First-principles data

At the SevenNet-0 (machine-learned potential) level, AuGaSSe (I212121) (remark: doubtful: it relaxed to a cell whose proportions differ from the given one's by over 8%) shows a unit-cell volume of 371.5 Å³ and a number of formula units Z of 4.